{"compound": "orthorhombic FeLaSe3", "space_group": "Pnma", "system": "spins alternating (001) planes", "method": "r²SCAN", "net magnetization [Bohr magnetons per atom]": 0.0}
{"compound": "hexagonal AuCdLa", "space_group": "P-62m", "method": "r²SCAN", "net magnetization [Bohr magnetons per atom]": 0.0}
{"compound": "rock-salt manganese monoxide", "method": "AM05", "remark": "in its own antiferromagnetic order", "net magnetization [Bohr magnetons per atom]": 0.0}
{"compound": "cubic Br6Cs2Np", "space_group": "Fm-3m", "method": "r2SCAN+U", "net magnetization [Bohr magnetons per atom]": 0.0}
{"compound": "Tl4ZrS4", "space_group": "P-421c", "method": "r²SCAN", "net magnetization [Bohr magnetons per atom]": 0.0}
{"compound": "rhombohedral Te8Tl3UY3", "space_group": "R-3m", "method": "r2SCAN+rVV10", "net magnetization [Bohr magnetons per atom]": 0.1}
{"compound": "orthorhombic Cl3Cs2CuF", "space_group": "Immm", "method": "r2SCAN+rVV10", "net magnetization [Bohr magnetons per atom]": 0.0}
{"compound": "KFePO4", "space_group": "P21/c", "method": "r2SCAN+U", "net magnetization [Bohr magnetons per atom]": 0.0}
{"compound": "hexagonal ErSrZn4", "space_group": "P6/mmm", "method": "r²SCAN", "remark": "4f moments left out", "net magnetization [Bohr magnetons per atom]": 0.0}
{"compound": "tetragonal AlCo6Si", "space_group": "P4/mmm", "method": "r²SCAN", "net magnetization [Bohr magnetons per atom]": 1.1}
{"compound": "TiGa2Sn2", "space_group": "P2", "method": "r²SCAN", "net magnetization [Bohr magnetons per atom]": 0.0}
{"compound": "Sr5Pb4", "space_group": "Pnma", "method": "r²SCAN", "net magnetization [Bohr magnetons per atom]": 0.1}
{"compound": "CaNi3Sn4O12", "space_group": "Im-3", "method": "PBE+U", "net magnetization [Bohr magnetons per atom]": 0.3}
{"compound": "orthorhombic BCPSi", "space_group": "Pmm2", "method": "r2SCAN+rVV10", "net magnetization [Bohr magnetons per atom]": 0.0}
{"compound": "rhombohedral CuMg3O4", "space_group": "R-3m", "system": "on the lattice of CdMg3O4", "method": "GGA-PBEsol", "net magnetization [Bohr magnetons per atom]": 0.1}
{"compound": "tetragonal Ag3MnS4", "space_group": "I-42m", "method": "LDA", "net magnetization [Bohr magnetons per atom]": 0.2}